Calculated properties

Q: What does DFT (r2SCAN) give for Sc6CoAl3 (space group P21/m, monoclinic)?
A: The net moment per formula unit is 0.03 μB.

Task: estimate the DFT-PBEsol result for Mn3Co4Sn2 (space group P-3m1) (remark: another spin order may be lower).
Answer: total spin moment 13.00 μB/formula unit

Task: estimate the r²SCAN+rVV10 result for Ti2RuIr (space group Fm-3m, cubic) (remark: the magnetic order is undecided).
Answer: total magnetic moment per formula unit 0.10 μB

Q: What does r²SCAN+rVV10 give for Cu2Se3 (space group P-1)?
A: The magnetic moment is 0.00 μB per formula unit.